DFT results

r²SCAN+rVV10 gives Al1 La3 Mn1 Se7 (P6₃, #173) (temperature: 300 K) a frequency below which heat is carried (50%) of 30 cm-1 and a frequency below which heat is carried (90%) of 80 cm-1.
DFT-r2SCAN predicts that double perovskite Ba₂YbTaO₆ has a computed least direct gap of 1.05 eV.
DFT-r2SCAN gives Ag8 Sc3 (C2/m, #12) a volume of 18.2 Å³ per atom.
DFT-r2SCAN gives LaCu₂ on Ge (111) an interface energy of -1.24 J/m².
PET-MAD-S 1.6 (machine-learned potential) predicts that ordered In₀.₇₅Al₀.₂₅P₀.₅Sb₀.₅ (Pmm2, #25) has a lowest optical phonon at the zone centre (negative if imaginary) of 37.10 cm⁻¹, a mean lattice thermal conductivity at 300 K of 10.63 W/(m K) and a mean lattice thermal conductivity at 300 K with a single isotope of each element of 10.69 W/(m K).
r²SCAN+rVV10 with HSE06 band edges gives Er on Sr's site in Ra2SrSe3 (P-3m1) (in the growth that favours it most) a formation energy with Fermi level in mid gap of -0.83 eV.
r²SCAN+U gives Ba4 Ca1 Mn2 Mo1 O12 (R3m, #160) a largest atomic moment of 2.54 μB, a magnetisation of 0.00 T and a lead of parallel spins over the best other order of -13 meV per magnetic atom.
vdW-DF3-opt1 predicts that ordered Mg₀.₅Hg₀.₅Te (P4̄m2, #115) (+1% (001) biaxial strain) (remark: without LO-TO splitting) has a highest zone-center phonon of 243 cm⁻¹.
DFT-r2SCAN gives Al5 Cr1 Ru6 (Cmmm, #65) a magnetic moment of 0.00 μB per atom.
r²SCAN+rVV10 gives the (011̄5) face of ordered Sn₀.₁₂₅Ge₀.₈₇₅Te (R3m, #160) (top layer 4 Ge, then 4 Te, from the bulk band edges) a surface electron affinity of 4.02 eV.
r²SCAN shifted to the HSE06 gap with spin–orbit coupling gives I6 Li1 Rb1 Te1 (P312, #149) a refractive index at 589 nm (across c) of 3.38 and a refractive index at 589 nm (along c) of 2.93.
r²SCAN+rVV10 and r²SCAN gives ordered Mg₀.₅Zn₀.₅Te (Pmn2₁, #31) a largest shear thickness coupling k2 of 0.2 %, a largest clamped film e31f of 0.06 C/m² and a largest harvesting figure of 0.05 GPa.
r²SCAN with HSE06 band edges gives a H interstitial in Bi2 Br1 O4 Tb1 (P4/mmm, #123) (remark: 4f levels left out) a transition level above valence band (+1/0) of 2.27 eV and a transition level below conduction band (+1/0) of 0.01 eV.
DFT-r2SCAN predicts that MgScRh (I4mm) (remark: without LO-TO splitting) has a highest zone-center phonon of 315 cm⁻¹.
DFT-r2SCAN predicts that Ir1 Nb1 Zr2 (P4/mmm, #123) has a reflectance (450 nm) of 57 %, a reflectance (550 nm) of 62 %, a reflectance (633 nm) of 63 % and a reflectance (650 nm) of 63 %.
DFT-r2SCAN gives Cu1 Ni15 Sb4 (P4/mmm, #123) a magnetic moment of 0.06 μB per atom.
DFT-r2SCAN gives Pd3Cu2Si (Cmmm) a mean Bader charge (Pd) of -0.42 e, a mean Bader charge (Cu) of 0.22 e and a mean Bader charge (Si) of 0.83 e.
DFT-r2SCAN gives calcium polonide (P6₃/mmc, #194) a formation energy of -1.61 eV per atom.
DFT-r2SCAN gives hexagonal SrNiO3 (P63/mmc) (at 6 GPa) a volume of 11.3 Å³ per atom.
DFT-r2SCAN predicts that calcium niobium oxynitride (Pmc2₁, #26) has an electronic permittivity of 6.21, an ionic permittivity of 43.1, a refractive index of 2.49, a birefringence of 0.311, a reflectance below the gap of 0.183 and an electronic polarisability of 9.41 Å³ per formula unit.
MACE-MPA-0 (machine-learned potential) predicts that La1 S4 Sc3 (Pm3̄m, #221) (+1.5% (001) biaxial strain) has a lowest optical phonon at the zone centre (negative if imaginary) of 35.59 cm⁻¹.
SOGGA11 gives Ce1 Co1 H1 Si1 (P4/nmm, #129) a formation energy of -0.54 eV per atom.
optB88-vdW predicts that Mn2 O6 Y1 (P3̄1m, #162) has a magnetic moment of 0.56 μB per atom.
DFT-r2SCAN gives BaMg2O3 (Immm) a volume of 13.2 Å³ per atom.
DFT-r2SCAN predicts that Ga1 Ru3 Sc4 (R3̄m, #166) has a wavelength (dip in reflectance) of 430 nm and a reflectance (dip in reflectance) of 39 %.
DFT-r2SCAN predicts that SrAgP3O9 (P-1) has a r2SCAN gap without the coupling of 3.67 eV.
DFT-r2SCAN gives α-B (R-3m) (+1.5% uniaxial strain along [11-20]) a lowest optical phonon at the zone centre (negative if imaginary) of 486.0 cm⁻¹, a mean lattice thermal conductivity at 300 K of 113.5 W/(m K), a lattice thermal conductivity across the c axis at 300 K of 85.59 W/(m K), a lattice thermal conductivity along the c axis at 300 K of 169.4 W/(m K) and a mean lattice thermal conductivity at 300 K with a single isotope of each element of 132.2 W/(m K). Experiment gives unstrained B (phase not stated) a thermal conductivity of 27 W/(m K) (300 K) and a thermal conductivity of 27.7 W/(m K) (300 K).
rMS-RPBEl gives full-Heusler ZrCo₂Ga (+1% (001) biaxial strain) a magnetic moment of 0.25 μB per atom.
r²SCAN+U+rVV10 predicts that Cl6 Cr1 K1 Sr1 (P3̄1c, #163) has an energy above hull of 56 meV/atom and a density of 2.53 g/cm³.
DFT-r2SCAN gives Mg8 Ru1 Sn2 (Immm, #71) an electrons per atom (filled shells, Ru 4d) of 8.3, a band centre from the Fermi level (filled shells, Ru 4d) of -1.44 eV, an electrons per atom (filled shells, Sn 5s) of 1.8, a band centre from the Fermi level (filled shells, Sn 5s) of -7.60 eV, an electrons per atom (filled shells, Sn 5p) of 4.4 and a band centre from the Fermi level (filled shells, Sn 5p) of -2.65 eV.
DFT-PBEsol gives Ti4Mn3Pd (P4/mmm) (+0.8% uniaxial strain along [110]) a magnetic moment of 0.05 μB per atom.
r²SCAN+U+rVV10 predicts that B2 Fe1 O6 Sn2 (C2/m, #12) has a bulk over shear modulus of 1.89, a longitudinal sound speed of 3.63 km/s, a transverse sound speed of 2.02 km/s, a mean sound speed of 2.25 km/s, a Debye temperature of 286 K and a minimum lattice thermal conductivity of 0.78 W/(m K).